First-principles data

| Compound | Symmetry | Case | Theory | Result |
|---|---|---|---|---|
| tetragonal Ge2 Ti2 V1 Zr1 | P4mm | - | optPBE-vdW | theoretical electronic band gap 0.00 eV |
| tetragonal Au4 Ba2 In1 Si3 | P-4m2 | - | r²SCAN | Ba-5d N(EF) per eV per Ba atom 0.48; Au-5d N(EF) per eV per Au atom 0.12; In-5s N(EF) per eV per In atom 0.090; In-5p N(EF) per eV per In atom 0.48; Si-3p N(EF) per eV per Si atom 0.53 |
| tetragonal Ca2 O1 P2 Sr2 | I4/mmm | evaluated at temperature T = 600 K | r²SCAN | κph 2.1 W/(m K); monoisotopic lattice thermal conductivity 2.1 W/(m K); κph with boundary scattering for 100 nm grains 1.6 W/(m K); thermal diffusivity of the lattice 1.2 mm²/s; heat capacity at constant volume (Cv) 1.72 MJ/(m³ K); anharmonic linewidth/frequency (heat-capacity-weighted, %) 6.4 |
| hexagonal Ag2 Bi1 S6 V3 | P-62m | - | r²SCAN | zz component of the V electric-field-gradient tensor in its principal axis system -4.68 ×10²¹ V/m²; vanadium electric field gradient (EFG) asymmetry parameter 0.35; V NQCC (absolute value) 5.89 MHz; highest V NQR frequency 1.25 MHz |